Calculated properties

| crystal | space group | method | powder SHG coefficient [pm/V] | max. d_SHG (all polarizations parallel) [pm/V] | Miller's ratio [pm/V] |
|---|---|---|---|---|---|
| LiGaGe-type LiZnSb | - | r²SCAN | 166 | 409 | 0.069 |
| CaLa2S4 | I-42d | r²SCAN | 4.35 | 5.94 | 0.024 |